DFT results

Y4Te2SeS4 (C2/m) was studied in r²SCAN+rVV10, where its mean Bader effective charge QB of Y equals 1.99 e, its mean Bader effective charge QB of Te equals -0.63 e, its mean Bader effective charge QB of Se equals -1.34 e and its mean Bader effective charge QB of S equals -1.34 e. Within r²SCAN, the lead yttrium oxide PbY2O5 (Pbam) is found to have a shortest Pb–O distance of 2.17 Å and a shortest Y–O distance of 2.32 Å. the terbium ruthenium boride TbRu3B2 (P6/mmm) was studied in r²SCAN (remark: metallic, and in good metals electrons carry most of the heat), where its electronic heat conductivity λe at room temperature by the Wiedemann–Franz–Lorenz law equals 20 W/m·K, its K/G equals 2.13, its longitudinal sound velocity equals 6.14 km s⁻¹, its S-wave velocity VS equals 3.30 km s⁻¹, its average sound velocity equals 3.68 km s⁻¹, its Debye temp. equals 466 K and its glass limit of κ_lat equals 1.3 W/m·K. YZrZn3 intermetallic (Cmcm) was studied in r²SCAN, where its electronic DOS at the Fermi energy equals 0.77 per eV per atom. MgPt6Pd (Fm-3m) was studied in rSCAN, where its volume equals 15.2 Å³/atom. Within r²SCAN, marcasite iron disulfide is found to have a net magnetic moment μ of 0.00 μ_B/atom. TiGe2 on GaSb(110) was studied in r²SCAN with HSE06 band edges (remark: this method failed a lab check: a barrier's change between two contacts on one III–V crystal; this method failed a lab check: a barrier's change between two nitrides or other such compounds on Si or Ge), where its Ec − EF at the interface equals 0.33 eV and its EF − Ev at the interface equals 0.21 eV. Cu2MnGeS4 (Pmn21) was studied in r²SCAN, where its upper-bound estimate of the polarization reversal barrier Eb equals 184 meV atom⁻¹, its polar double-well depth (upper bound) equals 184 meV atom⁻¹ and its energy difference ΔE (non-polar reference minus polar structure) equals 184 meV atom⁻¹. Within r²SCAN+rVV10, the strontium calcium titanium sulfide Sr3Ca3TiS8 (R-3m) (calculated at 300 K) is found to have an upper cut-off frequency enclosing 50% of the integrated spectral thermal conductivity κ(ω) of 49 cm⁻¹ and an upper cut-off frequency enclosing 90% of the integrated spectral thermal conductivity κ(ω) of 126 cm⁻¹. orthorhombic ZrSi(001) on top of cubic Sc4C3(110), lattice match 2 was studied in r²SCAN+rVV10 (remark: this method failed a lab check: work of separation), where its ideal work of separation equals 2.46 J m-2. Within LDA, Li2SrGeS3Se (Cm) (remark: doubtful: it includes the strain energy of another functional's geometry) is found to have a formation energy from the elements of -1.30 eV per atom. the palladium germanide PdGe2 (Fm-3m) was studied in r²SCAN, where its root-mean-square displacement of Pd along one axis at 0 K equals 0.047 Å and its root-mean-square displacement of Ge along one axis at 0 K equals 0.047 Å.